DFT results

In2O3 (Pbcn)
functional: r2SCAN+D4
static dielectric constant: 13.4

triclinic CuO<sub>6</sub>Sc<sub>2</sub>Te (P-1)
functional: r2SCAN+rVV10
magnetic moment: 0.00 μB per atom